Zr$_4$Rh$_{12}$P in Im$\bar{3}$m, no. 229 was studied in r²SCAN, where its interband ε$_2$ at 0.5 eV equals 66, its interband ε$_2$ at 0.75 eV equals 42, its interband ε$_2$ at 1 eV equals 36, its interband ε$_2$ at 1.25 eV equals 21, its interband ε$_2$ at 1.5 eV equals 22 and its interband ε$_2$ at 2 eV equals 28.